First-principles data

At the DFT-r2SCAN level, LaAuZn$_2$ (space group Cmcm, no. 63) shows a Zn 3d orbital occupancy per atom of 10 and an occupied Zn 3d band center relative to the Fermi level of -7.42 eV. At the DFT-r2SCAN level, In2GeF6 (space group P-3m1) shows a Ge 4p orbital occupancy per atom of 0.7, a VBM-referenced center of mass of the occupied Ge 4p partial DOS of -5.93 eV, a F 2p orbital occupancy per atom of 5.6 and a VBM-referenced center of mass of the occupied F 2p partial DOS of -3.92 eV. According to DFT-r2SCAN, La$_8$Ge$_5$Sb (space group I$\bar{4}$, no. 82) has a La 5d orbital occupancy per atom of 2.0, a La 4f orbital occupancy per atom of 0.1, an occupied La 4f band center relative to the Fermi level of -1.41 eV, a Ge 4s orbital occupancy per atom of 1.4, an occupied Ge 4s band center relative to the Fermi level of -7.81 eV and a Ge 4p orbital occupancy per atom of 3.0. At the r2SCAN+rVV10 level, C$_{10}$H$_{13}$BiCl$_2$O$_2$ (space group P$\bar{1}$, no. 2) shows a H 1s orbital occupancy per atom of 0.7, a VBM-referenced center of mass of the occupied H 1s partial DOS of -5.41 eV, a C 2p orbital occupancy per atom of 2.9, a VBM-referenced center of mass of the occupied C 2p partial DOS of -4.72 eV, a Bi 6s orbital occupancy per atom of 1.9 and a VBM-referenced center of mass of the occupied Bi 6s partial DOS of -8.82 eV. At the DFT-r2SCAN level, YFeNi$_4$ (space group P$\bar{6}$m2, no. 187) shows an Y 4d orbital occupancy per atom of 2.3, an occupied Y 4d band center relative to the Fermi level of -2.85 eV, a Fe 3d orbital occupancy per atom of 6.6, an occupied Fe 3d band center relative to the Fermi level of -3.38 eV, a Ni 3d orbital occupancy per atom of 8.8 and an occupied Ni 3d band center relative to the Fermi level of -2.11 eV. According to r2SCAN+U, tetragonal rutile VO$_2$ has a V 3d orbital occupancy per atom of 2.9, a VBM-referenced center of mass of the occupied V 3d partial DOS of -3.41 eV, an O 2p orbital occupancy per atom of 4.9 and a VBM-referenced center of mass of the occupied O 2p partial DOS of -3.75 eV. According to r2SCAN+rVV10, AgBiSbS$_4$ (space group Imma, no. 74) has an Ag 4d orbital occupancy per atom of 9.8, an occupied Ag 4d band center relative to the Fermi level of -3.70 eV, a Bi 6s orbital occupancy per atom of 2.0, an occupied Bi 6s band center relative to the Fermi level of -10.16 eV, a Bi 6p orbital occupancy per atom of 2.2 and a Sb 5s orbital occupancy per atom of 1.7. At the r2SCAN+rVV10 level, SrBiSb$_2$ (space group P4/mmm, no. 123) shows a Sb 5p orbital occupancy per atom of 3.6 and an occupied Sb 5p band center relative to the Fermi level of -2.53 eV. According to DFT-r2SCAN, Mg$_4$Ag$_2$Ga (space group R$\bar{3}$m, no. 166) has an Ag 4d orbital occupancy per atom of 9.9, an occupied Ag 4d band center relative to the Fermi level of -5.57 eV, a Ga 4s orbital occupancy per atom of 1.7, an occupied Ga 4s band center relative to the Fermi level of -6.37 eV, a Ga 4p orbital occupancy per atom of 3.6 and an occupied Ga 4p band center relative to the Fermi level of -2.83 eV. At the r2SCAN+rVV10 level, CsHg$_2$InCl$_8$ (space group P$\bar{1}$, no. 2) shows a Cs 5p orbital occupancy per atom of 6.0, a VBM-referenced center of mass of the occupied Cs 5p partial DOS of -6.01 eV, a Hg 5d orbital occupancy per atom of 9.9, a VBM-referenced center of mass of the occupied Hg 5d partial DOS of -5.42 eV, an In 5s orbital occupancy per atom of 0.8 and a VBM-referenced center of mass of the occupied In 5s partial DOS of -6.19 eV. At the DFT-r2SCAN level, Mg4PdZn3 (space group P4/mmm) shows a Pd 4d orbital occupancy per atom of 9.7, an occupied Pd 4d band center relative to the Fermi level of -3.36 eV, a Zn 3d orbital occupancy per atom of 10 and an occupied Zn 3d band center relative to the Fermi level of -7.68 eV. At the DFT-r2SCAN level, RuZn$_4$ (space group I4/m, no. 87) shows a Ru 4d orbital occupancy per atom of 8.0, an occupied Ru 4d band center relative to the Fermi level of -2.03 eV, a Zn 3d orbital occupancy per atom of 10 and an occupied Zn 3d band center relative to the Fermi level of -7.50 eV. At the DFT-r2SCAN level, Hf$_2$NiPtCu$_2$Al$_2$ (space group P$\bar{4}$m2, no. 115) shows a Hf 5d orbital occupancy per atom of 3.3, an occupied Hf 5d band center relative to the Fermi level of -2.94 eV, a Ni 3d orbital occupancy per atom of 8.8, an occupied Ni 3d band center relative to the Fermi level of -2.13 eV, a Pt 5d orbital occupancy per atom of 8.9 and an occupied Pt 5d band center relative to the Fermi level of -4.27 eV. According to r2SCAN+U, β-LiVO(AsO$_4$) has a V 3d orbital occupancy per atom of 3.0, a VBM-referenced center of mass of the occupied V 3d partial DOS of -3.43 eV, an As 4s orbital occupancy per atom of 0.5, a VBM-referenced center of mass of the occupied As 4s partial DOS of -9.91 eV, an As 4p orbital occupancy per atom of 1.2 and a VBM-referenced center of mass of the occupied As 4p partial DOS of -6.20 eV. According to r2SCAN+rVV10, C$_{20}$H$_{18}$I$_4$N$_4$O$_2$ (space group P$\bar{1}$, no. 2) has a C 2p orbital occupancy per atom of 2.6, a VBM-referenced center of mass of the occupied C 2p partial DOS of -5.56 eV, a H 1s orbital occupancy per atom of 0.7, a VBM-referenced center of mass of the occupied H 1s partial DOS of -5.94 eV, an O 2p orbital occupancy per atom of 4.7 and a VBM-referenced center of mass of the occupied O 2p partial DOS of -4.06 eV. At the DFT-r2SCAN level, CaLaGe (space group P-62m) shows a La 5d orbital occupancy per atom of 2.3, an occupied La 5d band center relative to the Fermi level of -1.37 eV, a La 4f orbital occupancy per atom of 0.1, an occupied La 4f band center relative to the Fermi level of -1.02 eV, a Ge 4s orbital occupancy per atom of 1.5 and an occupied Ge 4s band center relative to the Fermi level of -7.79 eV. At the r2SCAN+U level, FeGe(BO3)2 (space group P-1) shows a B 2p orbital occupancy per atom of 1.0, a VBM-referenced center of mass of the occupied B 2p partial DOS of -6.49 eV, an O 2p orbital occupancy per atom of 5.0 and a VBM-referenced center of mass of the occupied O 2p partial DOS of -4.84 eV. According to r2SCAN+rVV10, InSn2Bi (space group I-42d) has an In 5s orbital occupancy per atom of 1.1, an occupied In 5s band center relative to the Fermi level of -6.10 eV, an In 5p orbital occupancy per atom of 2.0, an occupied In 5p band center relative to the Fermi level of -3.10 eV, a Sn 5s orbital occupancy per atom of 1.4 and an occupied Sn 5s band center relative to the Fermi level of -7.48 eV. At the DFT-r2SCAN level, LaNiC$_2$ (space group Cc, no. 9) shows a C 2p orbital occupancy per atom of 3.1 and an occupied C 2p band center relative to the Fermi level of -5.43 eV. At the DFT-r2SCAN level, La$_2$HgO$_2$S$_2$ (space group P4$_2$/nmc, no. 137) shows an O 2p orbital occupancy per atom of 4.7, a VBM-referenced center of mass of the occupied O 2p partial DOS of -2.41 eV, a S 3p orbital occupancy per atom of 4.9 and a VBM-referenced center of mass of the occupied S 3p partial DOS of -1.70 eV. At the r2SCAN+U+rVV10 level, Co5FeO12 (space group C2/m) shows a Co 3d orbital occupancy per atom of 6.9, a VBM-referenced center of mass of the occupied Co 3d partial DOS of -3.27 eV, a Fe 3d orbital occupancy per atom of 5.6, a VBM-referenced center of mass of the occupied Fe 3d partial DOS of -5.70 eV, an O 2p orbital occupancy per atom of 4.8 and a VBM-referenced center of mass of the occupied O 2p partial DOS of -3.11 eV. According to DFT-r2SCAN, Co$_2$As (space group Fm$\bar{3}$m, no. 225) has a Co 3d orbital occupancy per atom of 8.0, an occupied Co 3d band center relative to the Fermi level of -1.54 eV, an As 4s orbital occupancy per atom of 1.6, an occupied As 4s band center relative to the Fermi level of -12.63 eV, an As 4p orbital occupancy per atom of 3.7 and an occupied As 4p band center relative to the Fermi level of -5.09 eV. According to DFT-r2SCAN, RuRh$_2$Zn (space group P4/mmm, no. 123) has a Ru 4d orbital occupancy per atom of 7.1, an occupied Ru 4d band center relative to the Fermi level of -3.24 eV, a Rh 4d orbital occupancy per atom of 8.3, an occupied Rh 4d band center relative to the Fermi level of -2.91 eV, a Zn 3d orbital occupancy per atom of 10 and an occupied Zn 3d band center relative to the Fermi level of -7.30 eV. At the DFT-r2SCAN level, ScCuGa (space group P-62m) shows a Ga 4p orbital occupancy per atom of 2.7 and an occupied Ga 4p band center relative to the Fermi level of -2.81 eV.